First-principles data

AlPSi2 (space group R3m); HSE06; volume of the conventional unit cell (hexagonal axes) 489.8 Å³; number of atoms in the cell 24
calcite-type NNaO3; r2SCAN; conventional cell volume (hexagonal axes, Z = 6) 361.1 Å³; volume per atom 12.04 Å³
InOY3 (space group Pm-3m); PBEsol; cell volume 105.1 Å³; number of formula units Z 1
HfIrSiTe6 (space group Pmn21); r2SCAN+rVV10; cell volume (18 atoms) 515.9 Å³
S3TeZn4 (space group P-43m); Stillinger-Weber (force field); unit cell volume 177.1 Å³; number of formula units Z 1
Ba3O9Sc2Zr (space group P-3m1); MACE-MPA-0 (machine-learned potential); conventional cell volume (Z = 1) 226.0 Å³
InNb3 (space group Cmcm); PBEsol; unit cell volume (Z = 4) 291.9 Å³
CoFeGaSi (space group F-43m); PET-OMat-S (machine-learned potential); cell volume 179.8 Å³; number of formula units Z 4